Calculated properties

Compound & Symmetry & Method & Mass density [g/cm^3] & Energy relative to the most stable decomposition products [meV/atom] & Cohesive energy [eV atom⁻¹] & Density of states at the Fermi level [per eV per atom] \\
\hline
V4NiS8 & P-1 & r2SCAN & 3.92 & 18 & 4.65 & 0.18 \\